Cs₂SrF₄ (No. 139); PET-MAD-S 1.6 (machine-learned potential); conventional cell volume (Z = 2): 336.3 Å³; volume per atom: 24.02 Å³
Zr3Zn2Ga4 (C2/m); r²SCAN; volume of the conventional unit cell (Z = 2): 309.1 Å³; volume per atom: 17.17 Å³
Ba5Se4Te (Immm); HSE06; cell volume V: 758.9 Å³; number of formula units Z: 2; volume per atom: 37.95 Å³
BaRhGe (No. 129); optB88-vdW; cell volume V (6 atoms): 166.0 Å³
Ti₄Ru₅Ga (No. 123); r²SCAN; unit cell volume: 142.3 Å³; number of atoms in the cell: 10
Pb₂PdUS₅ (No. 36); r²SCAN; cell volume (Z = 4): 877.3 Å³
Hg3S2Se (Cm); Stillinger-Weber (force field); unit cell volume (24 atoms): 625.9 Å³
In₄GaAl₃P₈ (No. 115); r²SCAN; volume of the unit cell: 367.2 Å³; number of formula units Z: 1; volume per atom: 22.95 Å³
In₂TeS₄ (No. 12); HSE06+D3; conventional cell volume (14 atoms): 383.5 Å³; volume per atom: 27.40 Å³
FeCo₄Ga (No. 12); PBEsol; unit cell volume: 132.1 Å³; number of atoms in the cell: 12; volume per atom: 11.01 Å³
gamma titanium aluminide; PBE; volume of the conventional unit cell (Z = 1): 32.49 Å³
ZrIrCoAl (No. 216); r²SCAN; volume of the unit cell: 241.6 Å³; number of formula units Z: 4
HgZn2Cd2STe4 (P1); Stillinger-Weber (force field); cell volume: 295.5 Å³; number of formula units Z: 1; volume per atom: 29.55 Å³
Hf₂Ti₃Mn (No. 166); PBEsol; unit cell volume (hexagonal axes): 302.6 Å³; number of atoms in the cell: 18; volume per atom: 16.81 Å³
WSSe (Pm); rVV10; cell volume V: 119.9 Å³; number of atoms in the cell: 6
CoTiN2 (P3m1); r²SCAN; cell volume V (Z = 1): 40.40 Å³